{"formula": "B2 nickel monoaluminide", "sg": "Pm-3m, cubic", "xc": "DFT (PBEsol)", "unit cell volume (2 atoms) [Å³]": 23.44}
{"formula": "Rb2Pt(OH)6", "sg": "P-3", "xc": "r²SCAN+rVV10", "unit cell volume (15 atoms) [Å³]": 163.9}
{"formula": "WC-type niobium nitride", "xc": "PW91", "unit cell volume (2 atoms) [Å³]": 21.73}
{"formula": "CsPbAs", "sg": "P63mc, hexagonal", "xc": "r²SCAN+rVV10", "unit cell volume (Z = 2) [Å³]": 222.6}
{"formula": "B2 RuAl", "sg": "Pm-3m", "xc": "r2SCAN meta-GGA", "unit cell volume (2 atoms) [Å³]": 26.54, "volume per atom [Å³]": 13.27}
{"formula": "Co3CuAl3", "sg": "R3m", "xc": "DFT (PBEsol)", "remark": "doubtful", "unit cell volume (hexagonal axes, 21 atoms) [Å³]": 257.9}
{"formula": "MgAgGa2", "sg": "C2/c, monoclinic", "xc": "r2SCAN meta-GGA", "unit cell volume [Å³]": 300.8, "number of atoms in the cell": 16}
{"formula": "TlPdTeO6", "sg": "P-31c", "xc": "r2SCAN meta-GGA", "unit cell volume (18 atoms) [Å³]": 236.0}
{"formula": "L12 ScRh3", "xc": "optB88-vdW", "unit cell volume [Å³]": 60.24, "number of atoms in the cell": 4}
{"formula": "Fe13Ge3", "sg": "Pm-3m, cubic", "xc": "MACE-MPA-0 (machine-learned potential)", "unit cell volume [Å³]": 192.1, "number of atoms in the cell": 16}
{"formula": "ordered In0.8Al0.1Ga0.1P0.2As0.8", "sg": "Pm, monoclinic", "xc": "DFT (PBE)", "unit cell volume (20 atoms) [Å³]": 556.4, "volume per atom [Å³]": 27.82}
{"formula": "Y4OS3", "sg": "Cmmm", "xc": "r2SCAN meta-GGA", "unit cell volume (Z = 2) [Å³]": 309.6}
{"formula": "Sn3CSi12", "sg": "P3m1, trigonal", "xc": "MACE-MPA-0 (machine-learned potential)", "unit cell volume (Z = 1) [Å³]": 340.7}
{"formula": "BaCuAl2", "sg": "R-3m, rhombohedral", "xc": "r²SCAN-L", "unit cell volume (hexagonal axes) [Å³]": 295.1, "number of atoms in the cell": 12}
{"formula": "TiTa4", "sg": "R-3m, rhombohedral", "xc": "r2SCAN meta-GGA", "unit cell volume (hexagonal axes, 15 atoms) [Å³]": 267.3}
{"formula": "SrRhPt", "sg": "Imma", "xc": "r2SCAN meta-GGA", "unit cell volume (12 atoms) [Å³]": 232.1}